Computed values

Formula, Symmetry, Method, Result
Ca₂NiFeO₆, No. 12, r²SCAN+U, μ_Ni 0.98 μB; μ_Fe 3.20 μB
TaFeRhPt, Pmmm, DFT-r2SCAN, μ_Ta -0.45 μB; μ_Fe 2.61 μB; μ_Rh 0.11 μB; μ_Pt 0.05 μB